Calculated properties

We ran r²SCAN+rVV10 on AgInGa4Te8 (space group C2) (T = 600 K) and found that its intragrain lattice thermal conductivity along a for a grain size of 100 nm is 0.84 W/(m K), its phonon thermal conductivity in the b direction inside one 100 nm grain is 0.88 W/(m K) and its single-grain lattice thermal conductivity κ_l (c axis, 100 nm grain) is 0.82 W/(m K).
We ran HSE on a (103)-oriented surface of Sr4As2O (space group I4/mmm) (outermost layer half a layer of Sr, subsurface As, from the bulk band edges) and found that its surface IP is 2.11 eV.